Calculated properties

r2SCAN+rVV10 with HSE06 band edges run on orthorhombic Cd₄Te₃S (space group Pmn2₁), hydrogen in an interstitial position (Hᵢ), in the growth regime where the defect forms most readily finished: formation energy (charge +1, Fermi level at VBM) = 0.74 eV, formation energy (charge -1, Fermi level at VBM) = 3.31 eV